{"formula": "LaNiMnGe2", "sg": "F222", "xc": "r2SCAN meta-GGA", "unit cell volume [Å³]": 368.1, "number of formula units Z": 4}
{"formula": "Al4Se3S3", "sg": "P1, triclinic", "xc": "AM05", "unit cell volume (10 atoms) [Å³]": 236.3}
{"formula": "Ta2Cr", "sg": "I4/mmm, tetragonal", "xc": "r2SCAN+rVV10", "volume of the unit cell (6 atoms) [Å³]": 94.38}
{"formula": "PbSnO3", "sg": "R3m, rhombohedral", "xc": "WC", "cell volume V (hexagonal axes) [Å³]": 211.5, "number of formula units Z": 3}
{"formula": "ThFe2GeC", "sg": "Cmcm, orthorhombic", "xc": "DFT (PBEsol)", "cell volume (20 atoms) [Å³]": 283.0, "volume per atom [Å³]": 14.15}
{"formula": "PbTi2O6", "sg": "P42/mnm", "xc": "HSE06+D3", "volume of the unit cell [Å³]": 200.9, "number of atoms in the cell": 18}
{"formula": "InGeP", "sg": "Cm, monoclinic", "xc": "r2SCAN meta-GGA", "unit-cell volume (12 atoms) [Å³]": 252.6, "volume per atom [Å³]": 21.05}
{"formula": "TiAlN2", "sg": "R-3m", "xc": "DFT (PBEsol)", "unit-cell volume (hexagonal axes) [Å³]": 106.2, "number of formula units Z": 3}
{"formula": "TaGe", "sg": "F-43m, cubic", "xc": "WC", "unit cell volume (8 atoms) [Å³]": 194.4, "volume per atom [Å³]": 24.31}
{"formula": "NiCuAu2", "sg": "P4/mmm", "xc": "r2SCAN meta-GGA", "unit-cell volume [Å³]": 56.76, "number of atoms in the cell": 4}
{"formula": "SrHfSb2Se2", "sg": "P4mm", "xc": "DFT (PBE)", "unit cell volume (Z = 1) [Å³]": 157.3, "volume per atom [Å³]": 26.21}
{"formula": "CsPt4O8", "sg": "C2/m", "xc": "HSE06 hybrid DFT", "conventional cell volume [Å³]": 488.8, "number of formula units Z": 2}